orthorhombic As1 K1 Li2 [No. 59]
functional: hybrid DFT (HSE06)
cell volume: 185.6 Å³
number of atoms in the cell: 8
volume per atom: 23.20 Å³

rhombohedral Al4 Co2 Cu1 Mo1 [No. 166]
functional: rSCAN
cell volume (hexagonal axes): 305.8 Å³
number of atoms in the cell: 24
volume per atom: 12.74 Å³

trigonal B3 N2 Sb1 [No. 156]
functional: MACE-MPA-0 (machine-learned potential)
cell volume: 60.94 Å³
number of atoms in the cell: 6

monoclinic B2 O10 Pb4 S1 [No. 14]
functional: optB86b-vdW
cell volume (Z = 4): 997.6 Å³

monoclinic Br2 Mg2 Se1 [No. 12]
functional: r2SCAN+D3(BJ)
cell volume (10 atoms): 239.6 Å³

tetragonal Cr3 Mg1 Pd12 [No. 123]
functional: DFT (r2SCAN)
cell volume: 237.8 Å³
number of atoms in the cell: 16

rhombohedral Ir2 Mn1 Zn1 [No. 166]
functional: DFT (r2SCAN)
cell volume (hexagonal axes, 12 atoms): 163.8 Å³

Y2PdCu3 [Pmm2]
functional: DFT (r2SCAN)
cell volume (6 atoms): 112.2 Å³

rhombohedral Cr1 Fe3 O6 [No. 155]
functional: r2SCAN+U
cell volume (hexagonal axes): 602.4 Å³
number of formula units Z: 6

MoTaC2 [P3m1]
functional: MACE-MPA-0 (machine-learned potential)
cell volume (Z = 2): 99.92 Å³

BaY3Ru [Pmma]
functional: PET-MAD-S 1.6 (machine-learned potential)
cell volume (10 atoms): 345.0 Å³
volume per atom: 34.50 Å³

tetragonal Ag9 Ni1 Ta2 [No. 123]
functional: MACE-MPA-0 (machine-learned potential)
cell volume: 209.1 Å³
number of atoms in the cell: 12
volume per atom: 17.42 Å³

hexagonal Se1 Te1 W1 [No. 186]
functional: rev-vdW-DF2
cell volume (6 atoms): 137.2 Å³

rhombohedral Bi1 Cd2 Ga1 O6 [No. 146]
functional: DFT-PBEsol
cell volume (hexagonal axes): 366.9 Å³
number of atoms in the cell: 30

trigonal Hf1 N1 Zr1 [No. 156]
functional: DFT (r2SCAN)
cell volume (3 atoms): 47.90 Å³
volume per atom: 15.97 Å³

monoclinic magnesium sesquicarbide [No. 12]
functional: DFT (r2SCAN)
cell volume (10 atoms): 107.9 Å³
volume per atom: 10.79 Å³

tetragonal Fe1 Hf4 Zn1 [No. 123]
functional: SevenNet-0 (machine-learned potential)
cell volume: 113.1 Å³
number of formula units Z: 1
volume per atom: 18.85 Å³

orthorhombic Ge3 Mn2 Ni1 Pd3 [No. 38]
functional: DFT-PBEsol
cell volume (Z = 2): 251.0 Å³

Rh5Cu [P4/mmm]
functional: DFT-PBEsol
cell volume: 79.21 Å³
number of formula units Z: 1

NbMo3Se8 [Pmm2]
functional: rVV10
cell volume (12 atoms): 259.8 Å³

Hf2WSi3C6 [P3m1]
functional: PET-OMat-S (machine-learned potential)
cell volume: 153.2 Å³
number of formula units Z: 1

hexagonal Be1 Se2 Sn1 [No. 186]
functional: DFT (LDA)
cell volume: 175.6 Å³
number of atoms in the cell: 8

monoclinic Co1 Ni1 Rh8 [No. 10]
functional: hybrid DFT (HSE06)
remark: doubtful
cell volume (Z = 1): 133.2 Å³

cubic F1 H1 Hg1 [No. 216]
functional: PET-MAD-S 1.6 (machine-learned potential)
cell volume (12 atoms): 160.8 Å³

rhombohedral Hg6 Mg1 S7 [No. 160]
functional: hybrid DFT (HSE06)
cell volume (hexagonal axes, 42 atoms): 1074 Å³

trigonal diniobium nitride [No. 164]
functional: DFT-PBEsol
cell volume (3 atoms): 40.33 Å³

orthorhombic Cu3 Ti1 [No. 59]
functional: DFT (r2SCAN)
cell volume (Z = 2): 100.8 Å³
volume per atom: 12.60 Å³

trigonal Ba1 Cr5 Fe3 [No. 164]
functional: DFT (r2SCAN)
cell volume: 630.7 Å³
number of formula units Z: 4

cubic metallic lead [No. 225]
functional: DFT-PBEsol
cell volume (4 atoms): 120.2 Å³
volume per atom: 30.05 Å³

tetragonal tantalum disilicide [No. 139]
functional: RPBE
cell volume (6 atoms): 89.67 Å³

trigonal O6 Se2 Zr1 [No. 164]
functional: SCAN+rVV10
cell volume (Z = 1): 139.7 Å³

monoclinic Cs7 I24 Mn1 Pd4 [No. 8]
functional: HSEsol
cell volume (Z = 2): 2846 Å³